With SCAN, we obtain for PbCrO$_{4}$ (lead chromium oxide) [P2$_{1}$/c, no. 14] a conventional cell volume (Z = 4) of 349.7 Å³. With GAM, we obtain for Zn$_{4}$STe$_{3}$ [P3m1, no. 156] a unit cell volume (8 atoms) of 229.3 Å³.